DFT results

We ran r²SCAN on tetragonal As2 Cu1 Ga3 Se2 (P-4m2) and found that its rms displacement along one axis at 298 K (Cu) is 0.125 Å, its rms displacement along one axis at 298 K (Ga) is 0.093 Å, its rms displacement along one axis at 298 K (As) is 0.085 Å and its rms displacement along one axis at 298 K (Se) is 0.091 Å.
When Ca7Mg (I4/mmm) is calculated with r²SCAN (remark: metallic, and in good metals electrons carry most of the heat), the bulk over shear modulus is 1.94, the longitudinal sound speed is 4.50 km/s, the transverse sound speed is 2.49 km/s, the mean sound speed is 2.77 km/s, the Debye temperature is 242 K and the minimum lattice thermal conductivity is 0.45 W/(m K).
We ran r2SCAN with spin–orbit coupling on orthorhombic CuInCrS4 (copper indium chromium sulfide) (Imma) and found that its magnetic anisotropy constant is 0.053 MJ/m³, its magnetic anisotropy energy is 0.044 meV per magnetic atom and its spin magnetisation is 0.18 T.
We ran PET-MAD-S 1.6 (machine-learned potential) on Na4ZnAs2 (R-3m) and found that its lowest optical phonon at the zone centre (negative if imaginary) is 33.61 cm⁻¹, its mean lattice thermal conductivity at 300 K is 1.703 W/(m K), its lattice thermal conductivity across the c axis at 300 K is 1.847 W/(m K), its lattice thermal conductivity along the c axis at 300 K is 1.415 W/(m K) and its mean lattice thermal conductivity at 300 K with a single isotope of each element is 1.707 W/(m K).
When Sr2Au4Zn2Ga (I4/mmm) is calculated with r²SCAN, the volume is 22.1 Å³ per atom.
When monoclinic V3Se4 (vanadium selenide) (C2/m) is calculated with r²SCAN, the rms displacement along one axis at 298 K (V) is 0.080 Å and the rms displacement along one axis at 298 K (Se) is 0.076 Å.
When Hf2Se3 (Cc) is calculated with r²SCAN, the density is 8.73 g/cm³, the energy above competing phases is 18 meV/atom, the cohesive energy is 5.51 eV/atom and the states at Fermi level is 0.44 per eV per atom.
We ran HSE on tetragonal intermetallic Ti3Zn2Sn (P4/mmm) and found that its calculated band gap is 0.00 eV.